First-principles data

| compound | symmetry | method | unit cell volume (14 atoms) [Å³] |
|---|---|---|---|
| LiBePS4 | I-4, tetragonal | PET-OMat-S (machine-learned potential) | 272.9 |